Calculated properties

## SrCaC2O6 (Pmc21)
PBE results
volume of the unit cell: 256.2 Å³
number of atoms in the cell: 20

## Ra<sub>2</sub>TlTaO<sub>6</sub> (Fm-3m, No. 225)
r2SCAN results
volume of the unit cell (Z = 4): 617.7 Å³

## Sn<sub>2</sub>Ge<sub>3</sub>Se<sub>2</sub>Te<sub>3</sub> (Cm, No. 8)
LDA results
volume of the unit cell: 524.8 Å³
number of atoms in the cell: 20

## InGa2P4H3 (Cmc21)
HSE06 results
volume of the unit cell (40 atoms): 738.8 Å³

## Rb<sub>2</sub>NaCoH<sub>6</sub> (P-3m1, No. 164)
HSEsol results
volume of the unit cell: 161.7 Å³
number of formula units Z: 1
volume per atom: 16.17 Å³

## Al<sub>2</sub>CO (I-42d, No. 122)
r2SCAN results
volume of the unit cell: 178.3 Å³
number of formula units Z: 4

## LaNiPdAs2 (F222)
r2SCAN results
volume of the unit cell (20 atoms): 369.5 Å³

## Ga<sub>6</sub>AlN<sub>3</sub>Sb<sub>4</sub> (Imm2, No. 44)
PET-OMAD-S (machine-learned potential) results
volume of the unit cell (28 atoms): 555.2 Å³
volume per atom: 19.83 Å³

## ScTiSnN (P6<sub>3</sub>mc, No. 186)
MACE-MPA-0 (machine-learned potential) results
volume of the unit cell (Z = 2): 125.3 Å³

## P<sub>4</sub>SeS (P-1, No. 2)
LDA results
volume of the unit cell: 229.6 Å³
number of formula units Z: 2
volume per atom: 19.14 Å³

## Ni5Cu (P4/mmm)
HSE06 results
volume of the unit cell (Z = 1): 66.47 Å³

## K3MnCrO8 (R3m)
r2SCAN results
volume of the unit cell (hexagonal axes): 606.5 Å³
number of atoms in the cell: 39

## BaSrZr<sub>2</sub>O<sub>6</sub> (R3, No. 146)
vdW-DF3-opt1 results
volume of the unit cell (hexagonal axes): 461.1 Å³
number of formula units Z: 3
volume per atom: 15.37 Å³

## CuPt-ordered Ga2AsP (R3m)
r2SCAN results
volume of the unit cell (hexagonal axes): 257.6 Å³
number of atoms in the cell: 12

## MnAu<sub>3</sub>Cd (P2<sub>1</sub>/m, No. 11)
r2SCAN results
volume of the unit cell: 175.8 Å³
number of atoms in the cell: 10

## BaPb<sub>3</sub> (Pm-3m, No. 221)
LDA results
volume of the unit cell: 122.9 Å³
number of formula units Z: 1

## corundum-type Rh<sub>2</sub>O<sub>3</sub>
r2SCAN results
volume of the unit cell (hexagonal axes): 317.4 Å³
number of formula units Z: 6

## Ba<sub>8</sub>Sn<sub>2</sub>Ge (C2/m, No. 12)
r2SCAN results
volume of the unit cell (22 atoms): 1001 Å³

## SrCdO2 (P3121)
MACE-MPA-0 (machine-learned potential) results
volume of the unit cell (Z = 3): 224.8 Å³

## CsRbNiCl<sub>5</sub> (Imm2, No. 44)
SOGGA results
volume of the unit cell (16 atoms): 476.0 Å³

## V<sub>2</sub>CSi (Pmn2<sub>1</sub>, No. 31)
HSE06 results
volume of the unit cell (8 atoms): 90.09 Å³

## Ti<sub>5</sub>NiN (C2/m, No. 12)
r2SCAN results
volume of the unit cell (140 atoms): 1966 Å³

## Sn4Se3Te (R-3m)
PBEsol results
volume of the unit cell (hexagonal axes, 24 atoms): 658.5 Å³

## Y<sub>2</sub>ScNiCu<sub>2</sub>Al<sub>3</sub> (Amm2, No. 38)
vdW-DF3-opt2 results
volume of the unit cell: 319.1 Å³
number of formula units Z: 2